DFT results

formula & space group & case & method & formation energy with Fermi level in mid gap [eV] \\
\hline
triclinic WO3 & P-1 & interstitial O, in the growth that favours it most & r2SCAN with HSE06 band edges & 2.69 \\